Formula & Space group & Method & Result \\
\hline
B3 MgS & - & GGA-PBE & cell volume V (8 atoms) 184.4 Å³ \\
Mo3TiV2C6 & P3m1 & PET-OMAD-S (machine-learned potential) & cell volume V 115.6 Å³; number of atoms in the cell 12 \\